Calculated properties

When AuCoS2 (space group R-3m) is calculated with CAM-B3LYP, the unit-cell volume (hexagonal axes) is 205.3 Å³ and the number of formula units Z is 3.

We ran MACE-MPA-0 (machine-learned potential) on VPtGa (space group I4mm) and found that its unit-cell volume is 86.73 Å³, its number of formula units Z is 2 and its volume per atom is 14.46 Å³.

When EuFe2Cl8 (space group P2/c) is calculated with r2SCAN+U+rVV10, the unit-cell volume (22 atoms) is 588.1 Å³.

When ordered Sr0.25Ca0.75 (space group Pm-3m) is calculated with PBEsol, the unit-cell volume (4 atoms) is 172.9 Å³.

When WRe2Ni2 (space group Cmcm) is calculated with r2SCAN+rVV10, the unit-cell volume is 262.2 Å³ and the number of formula units Z is 4.

When Cs5AgO2Te (space group P4/mmm) is calculated with r²SCAN, the unit-cell volume (9 atoms) is 353.0 Å³ and the volume per atom is 39.23 Å³.

When LuSc2Tc (space group Fm-3m) is calculated with r2SCAN+rVV10, the unit-cell volume is 323.0 Å³ and the number of atoms in the cell is 16.

We ran r²SCAN on YGe3 (space group Pm-3m) and found that its unit-cell volume is 79.56 Å³ and its number of formula units Z is 1.

When LuCoBeSi (space group Cmcm) is calculated with r²SCAN, the unit-cell volume is 227.8 Å³ and the number of formula units Z is 4.

We ran HSEsol on pyrite-type rhodium diselenide (space group Pa-3) and found that its unit-cell volume is 209.9 Å³ and its number of atoms in the cell is 12.

When Cu2In3 (space group C2/m) is calculated with PBEsol, the unit-cell volume is 189.4 Å³, the number of atoms in the cell is 10 and the volume per atom is 18.94 Å³.

When Sc2VC2 (space group P-3m1) is calculated with r²SCAN, the unit-cell volume is 66.85 Å³ and the number of atoms in the cell is 5.

We ran PBEsol on AuZn3 (space group R-3m) and found that its unit-cell volume (hexagonal axes, 12 atoms) is 178.9 Å³.

We ran r²SCAN on Bi2UO6 (bismuth uranate) (space group P-3m1) and found that its unit-cell volume (9 atoms) is 125.0 Å³.

We ran r2SCAN+rVV10 on Ru3S (space group P4/nmm) and found that its unit-cell volume is 127.1 Å³ and its number of atoms in the cell is 8.

When C18H14O2S2 (space group P-1) is calculated with r2SCAN+D3(BJ)-ATM, the unit-cell volume (36 atoms) is 371.6 Å³ and the volume per atom is 10.32 Å³.